r2SCAN+rVV10 predicts that MgPdBi$_{2}$ (space group Cmcm, orthorhombic) has a volume of 24.1 Å³/atom.

r2SCAN+rVV10 predicts that ScAsTe (space group P4/nmm) has a volume of 22.0 Å³/atom.